Calculated properties

At the r2SCAN level, NaAgLiRhH6 (space group F-43m) (remark: doubtful: the cell and its end members may not have kept one structure) shows an energy of mixing from Na2LiRhH6 and Ag2LiRhH6 in the Fm-3m structure of -7.461 meV/atom.